DFT results

cubic TaCo₂ in Fd3̄m, No. 227 was studied in MS-B86bl, where its total magnetic moment equals 0.71 μB per formula unit.
Within PBE+U, Zr2V6PbO18 in P-1 is found to have a total magnetic moment of 0.00 μB per formula unit.
monoclinic K₃PuO₄(OH)₂·2H₂O in P2₁/c, No. 14 was studied in r2SCAN+U, where its total magnetic moment equals 1.00 μB per formula unit.
Within r2SCAN+rVV10, orthorhombic La₂TiAu₄O₂ in Pnma, No. 62 is found to have a total magnetic moment of 0.00 μB per formula unit.
cubic LaPt in Fm3̄m, No. 225 was studied in DFT (PBE), where its total magnetic moment equals 0.00 μB per formula unit.
tetragonal Ba₂NiP₂ in I4/mmm, No. 139 was studied in DFT (r2SCAN) (remark: another spin order may be lower), where its total magnetic moment equals 1.97 μB per formula unit.
K4CuZn3F12 in Im-3m was studied in DFT (r2SCAN), where its total magnetic moment equals 0.00 μB per formula unit.
monoclinic Fe₃CoPd₄ in C2/m, No. 12 was studied in mBEEF, where its total magnetic moment equals 12.79 μB per formula unit.
orthorhombic CuNiGeO₄ in Imma, No. 74 was studied in r2SCAN+U, where its total magnetic moment equals 0.00 μB per formula unit.
Within DFT (r2SCAN), ScZrP in Pnma is found to have a total magnetic moment of 0.14 μB per formula unit.
tetragonal ZrAu₂ in I4/mmm, No. 139 was studied in vdW-DF2, where its total magnetic moment equals 0.2 μB per formula unit.
orthorhombic Rb₂KCoPb₄ in Pmmn, No. 59 was studied in DFT (PBE) (remark: another spin order may be lower), where its total magnetic moment equals 1.47 μB per formula unit.
Within r2SCAN+rVV10, Te4Se5 in P3m1 is found to have a total magnetic moment of 0.00 μB per formula unit.
Within DFT-LDA, FeNi2 in Cmmm is found to have a total magnetic moment of 4.01 μB per formula unit.
Within HSE06+D3, monoclinic NbSe₂Br₂ in C2/m, No. 12 is found to have a total magnetic moment of 0.00 μB per formula unit.
Within rev-vdW-DF2, orthorhombic PdGeS₃ in Pbam, No. 55 is found to have a total magnetic moment of 0.00 μB per formula unit.